Simulation summary

crystal & space group & theory & result \\
\hline
Mn$_{2}$ScSi$_{2}$ & I4/mmm & MACE-MPA-0 (machine-learned potential) & volume per atom 14.6 Å³/atom \\
ZrFeAl2 & P21/m & r²SCAN & nearest-neighbour bond length d(Fe–Al) 2.48 Å; nearest-neighbour bond length d(Zr–Fe) 2.71 Å \\